First-principles data

| compound | symmetry | theory | result |
|---|---|---|---|
| VMoCo2Ni2 intermetallic | C2, monoclinic | PBE | unit-cell volume 141.5 Å³; number of formula units Z 2 |
| τ-MnAl | P4/mmm | PBEsol | unit cell volume (2 atoms) 25.51 Å³ |
| lanthanum cobalt iridium phosphide LaCoIrP2 | I-4m2, tetragonal | r2SCAN | volume of the unit cell 171.1 Å³; number of atoms in the cell 10 |
| nickel manganese fluoride NiMn2F6 | R3, rhombohedral | PBE+U | volume of the unit cell (hexagonal axes) 388.3 Å³; number of atoms in the cell 27; volume per atom 14.38 Å³ |
| LaBaS2F | P4/nmm, tetragonal | PBEsol | unit cell volume (Z = 2) 252.8 Å³ |
| SnHg2GeAs3P | P1, triclinic | PBEsol | cell volume V 206.9 Å³; number of formula units Z 1; volume per atom 25.86 Å³ |
| Zr4CoAl intermetallic | P4/mcc, tetragonal | r2SCAN | cell volume V (Z = 2) 237.4 Å³; volume per atom 19.78 Å³ |
| cobalt chromium vanadium sulfide CoCr4VS8 | P2/m, monoclinic | r2SCAN | unit cell volume (14 atoms) 232.0 Å³; volume per atom 16.57 Å³ |
| cesium lithium yttrium iodide Cs2LiYI6 | Fm-3m, cubic | SevenNet-0 (machine-learned potential) | unit-cell volume 1759 Å³; number of atoms in the cell 40; volume per atom 43.99 Å³ |
| Y2Ga3 intermetallic | I4/mmm, tetragonal | r2SCAN | unit cell volume 215.1 Å³; number of formula units Z 2; volume per atom 21.51 Å³ |
| gallium aluminum indium oxide Ga6AlInO12 | P1, triclinic | LDA | volume of the unit cell 211.0 Å³; number of formula units Z 1 |
| KNaTaNbO6 | F-43m | SevenNet-l3i5+D3(BJ) (machine-learned potential) | conventional cell volume 511.9 Å³; number of atoms in the cell 40; volume per atom 12.80 Å³ |